First-principles data

Calculations on Ba4AgIn3 (P4/mmm) with r2SCAN yield a barium 5d density of states at the Fermi energy per eV per barium atom of 0.64, a silver 4d density of states at the Fermi energy per eV per silver atom of 0.019, an indium 5s density of states at the Fermi energy per eV per indium atom of 0.048 and an indium 5p density of states at the Fermi energy per eV per indium atom of 0.68. With r2SCAN, we obtain for VCoSi (P21/m) a vanadium 3d density of states at the Fermi energy per eV per vanadium atom of 0.70, a cobalt 3d density of states at the Fermi energy per eV per cobalt atom of 0.49 and a silicon 3p density of states at the Fermi energy per eV per silicon atom of 0.061. With r2SCAN, we obtain for Ba6AuIn2N (P21/c) a barium 5d density of states at the Fermi energy per eV per barium atom of 0.34, a gold 5d density of states at the Fermi energy per eV per gold atom of 0.015, an indium 5s density of states at the Fermi energy per eV per indium atom of 0.015, an indium 5p density of states at the Fermi energy per eV per indium atom of 0.85 and a nitrogen 2p density of states at the Fermi energy per eV per nitrogen atom of 0.058. With r2SCAN, we obtain for Y2Zn12Al5 (R-3m) an yttrium 4d density of states at the Fermi energy per eV per yttrium atom of 0.69, a zinc 3d density of states at the Fermi energy per eV per zinc atom of 0.012 and an aluminum 3p density of states at the Fermi energy per eV per aluminum atom of 0.25. Calculations on Ba2MgZn7 (P-4m2) with r2SCAN yield a barium 5d density of states at the Fermi energy per eV per barium atom of 1.36 and a zinc 3d density of states at the Fermi energy per eV per zinc atom of 0.007. With r2SCAN, we obtain for La2RhIrGe4 (Amm2) a lanthanum 5d density of states at the Fermi energy per eV per lanthanum atom of 0.53, a lanthanum 4f density of states at the Fermi energy per eV per lanthanum atom of 0.080, a rhodium 4d density of states at the Fermi energy per eV per rhodium atom of 0.41, an iridium 5d density of states at the Fermi energy per eV per iridium atom of 0.43, a germanium 4s density of states at the Fermi energy per eV per germanium atom of 0.038 and a germanium 4p density of states at the Fermi energy per eV per germanium atom of 0.29. Calculations on LaNbRu2 (P4/mmm) with r2SCAN yield a lanthanum 5d density of states at the Fermi energy per eV per lanthanum atom of 0.76, a lanthanum 4f density of states at the Fermi energy per eV per lanthanum atom of 0.15, a niobium 4d density of states at the Fermi energy per eV per niobium atom of 0.77 and a ruthenium 4d density of states at the Fermi energy per eV per ruthenium atom of 0.64. With r2SCAN, we obtain for Ti8GaSi2 (C2/m) a titanium 3d density of states at the Fermi energy per eV per titanium atom of 0.73, a gallium 4s density of states at the Fermi energy per eV per gallium atom of 0.007, a gallium 4p density of states at the Fermi energy per eV per gallium atom of 0.12 and a silicon 3p density of states at the Fermi energy per eV per silicon atom of 0.094. With r2SCAN, we obtain for CrFeIr2 (P4/mmm) a chromium 3d density of states at the Fermi energy per eV per chromium atom of 0.33, an iron 3d density of states at the Fermi energy per eV per iron atom of 0.33 and an iridium 5d density of states at the Fermi energy per eV per iridium atom of 0.54. Calculations on Cs2NaCdF6 (Fm-3m) with r2SCAN yield a cadmium 4d density of states at the Fermi energy per eV per cadmium atom of 1.10 and a fluorine 2p density of states at the Fermi energy per eV per fluorine atom of 0.86. With r2SCAN, we obtain for LaMgPt4Ga2 (R-3m) a lanthanum 5d density of states at the Fermi energy per eV per lanthanum atom of 0.54, a lanthanum 4f density of states at the Fermi energy per eV per lanthanum atom of 0.080, a platinum 5d density of states at the Fermi energy per eV per platinum atom of 0.19, a gallium 4s density of states at the Fermi energy per eV per gallium atom of 0.060 and a gallium 4p density of states at the Fermi energy per eV per gallium atom of 0.36. Calculations on ScNi3B2 (Imma) with r2SCAN yield a scandium 3d density of states at the Fermi energy per eV per scandium atom of 0.57, a nickel 3d density of states at the Fermi energy per eV per nickel atom of 0.61 and a boron 2p density of states at the Fermi energy per eV per boron atom of 0.24.